F-43m NiMnSb (100)/Pm-3m LuMg (100); r2SCAN+rVV10; ideal work of separation (W_sep) 3.49 J m-2; shortest distance across the interface 2.51 angstrom; junction contact potential 0.554 eV
P4/nmm TaMoN (001)/P63/mmc MnTe (11-20); r2SCAN+rVV10 (remark: this method failed a lab check: work of separation); ideal work of separation (W_sep) 0.869 J m-2
I4/mmm In (101)/P63/mmc BN (0001); r2SCAN+rVV10 (remark: this method failed a lab check: work of separation); ideal work of separation (W_sep) 0.335 J m-2
Fm-3m ThN (100)/P63/mmc BN (0001); r2SCAN+rVV10 (remark: this method failed a lab check: work of separation); ideal work of separation (W_sep) 0.596 J m-2
Fm-3m TiN (100)/Pbcn Rh2S3 (100); r2SCAN+rVV10 (remark: this method failed a lab check: work of separation); ideal work of separation (W_sep) 1.42 J m-2
Nb (110) on tetragonal zirconia-structured HfO2 (101); r2SCAN+rVV10 (remark: this method failed a lab check: a work of adhesion's change between two substrates); separation work 2.03 J m-2; W_adh (upper limit 2 × metal surface energy) 2.03 J m-2; Young's contact angle 100 °
Pnma CaSnO3 (010)/Cmcm BaZnOS (010); r2SCAN+rVV10; ideal work of separation (W_sep) 0.76 J m-2; shortest distance across the interface 2.61 angstrom; interface dipole Δ 0.76 eV
Pnma SrZrO3 (010)/P4/nmm LaOF (001); r2SCAN+rVV10; ideal work of separation (W_sep) 1.97 J m-2; shortest distance across the interface 2.08 angstrom; interface dipole Δ -1.62 eV
P42/nmc ZrO2 (100)/I-43d Bi4Si3O12 (110); r2SCAN+rVV10; ideal work of separation (W_sep) 1.52 J m-2; shortest distance across the interface 2.03 angstrom; interface dipole Δ -1.35 eV
P63/mmc Mg(0001) on P63/mmc Zr(0001), fit 3; r2SCAN+rVV10; ideal work of separation (W_sep) 2.55 J m-2; shortest distance across the interface 3.21 angstrom; junction contact potential -0.516 eV
R-3m CdCN2 (01-12)/Fd-3m MgSc2S4 (100); r2SCAN+rVV10; ideal work of separation (W_sep) 0.83 J m-2; shortest distance across the interface 2.13 angstrom; interface dipole Δ -1.75 eV
Pm-3m MgPd (100)/Pca21 ZrO2 (100); r2SCAN+rVV10 (remark: this method failed a lab check: work of separation); ideal work of separation (W_sep) 1.30 J m-2